Computed values

formula & symmetry & system & theory & result \\
\hline
Sn$_{2}$BiAgSe$_{4}$ & P2/m, monoclinic & - & r²SCAN+rVV10 & shear modulus 23.9 GPa; modulus of elasticity in tension 63.4 GPa; ν 0.33; volumetric mass density 7.06 g/cc; bulk modulus −V(∂P/∂V) 60.6 GPa; A$_{U}$ 1.7 \\
SnTi$_{2}$O$_{6}$ & P-31m, trigonal & - & HSE06+BSE & binding energy E$_{bind}$ of the lowest momentum-direct exciton 0.455 eV; n at 589 nm including e–h interaction 2.447 \\
chalcostibite-type CuSbSe$_{2}$ & - & tin dopant on an antimony site (Sn$_{\mathrm{Sb}}$), in the growth that favours it most & r²SCAN+rVV10 with HSE06 band edges & charge-state 0 formation energy (E$_{F}$ at the VB maximum) 0.85 eV; charge-state -1 formation energy (E$_{F}$ at the VB maximum) 0.88 eV \\
C2H8N6NiS2 & P21/c & - & DFT (r2SCAN) & non-SOC r2SCAN band gap 1.79 eV \\
Rh$_{3}$CeBa$_{4}$O$_{12}$ & C2/m, monoclinic & - & hybrid DFT (HSE06) & computed band gap E$_{g}$ 0.65 eV \\
CoNbSi & Pnma, orthorhombic & - & DFT (r2SCAN) & C$_{44}$ 157 GPa; C$_{55}$ 150 GPa; C$_{66}$ 174 GPa \\
CoIrMo & P2$_{1}$/m, monoclinic & - & AM05 & N(E) within ~0.2 eV of E$_{F}$ 0.897 states/eV per atom \\
Al$_{7}$Mg$_{2}$Ca$_{3}$ & R-3m, rhombohedral & - & DFT (r2SCAN) & imaginary part of the interband dielectric function at 0.5 eV 83; imaginary part of the interband dielectric function at 0.75 eV 59; imaginary part of the interband dielectric function at 1 eV 42; imaginary part of the interband dielectric function at 1.25 eV 35; imaginary part of the interband dielectric function at 1.5 eV 26; imaginary part of the interband dielectric function at 2 eV 24 \\